At the r²SCAN level, the (010) surface of Ir6Zn5Ge (space group #65) (film 12.7 angstroms in thickness) shows a density of states within about 0.2 eV of the Fermi level of 0.486 states/eV per atom. At the r2SCAN+U level, 21R hexagonal perovskite Ba7Ca2Mn5O20 shows a volume of 14.8 Å³/atom. At the r²SCAN level, the (101) surface of SrZnAsF (space group #129) (top layer As, then ZnF, from the bulk band edges) shows a surface electron affinity of 3.40 eV. At the r2SCAN+rVV10 level, non-crystalline Hf-Si-O (cation ratio Hf:Si = 82:18) (remark: a learned potential made the glass) shows a density of 8.185 g/cm³, a Young's modulus of 131.950 GPa, a mean coordination of the cations of 5.859, a mean bond length of 2.041 Å and a formation energy of -3.576 eV/atom. At the HSE level, Ag2TiSTe2 (space group #36) (remark: doubtful: a reported test of magnetic order or of stability may not show what is said of it) shows a formation energy of -0.57 eV/atom. At the HSE06 + spin-orbit coupling level, electrons in ZnGaAlSe4 (space group I-4) shows a Seebeck coefficient at 900 K (doping 1e+18 per cm³) of -439 μV/K, a Seebeck coefficient at 900 K (doping 1e+19 per cm³) of -250 μV/K and a Seebeck coefficient at 900 K (doping 1e+20 per cm³) of -122 μV/K. At the HSE level, PaTi4S8 (space group #166) shows a calculated band gap of 0.00 eV. At the r2SCAN+D4 level, HfS2I2 (space group C2/m) shows a density of 5.19 g/cm³ and an energy above competing phases of 35 meV/atom. At the GGA-PBEsol level, trigonal barium silicide (-1.5% (0001) biaxial strain) shows a phonon-limited resistivity at 300 K of 25.7 μΩ cm. At the SevenNet-l3i5 (machine-learned potential) level, Fe5GaAl4 (space group #123) shows a bulk modulus of 181 GPa. According to r2SCANh, InScAl3Sb5 (space group #44) has a calculated smallest direct gap of 1.534 eV. According to r2SCAN+rVV10, HgAsP (space group #160) has a volume of 24.8 Å³/atom.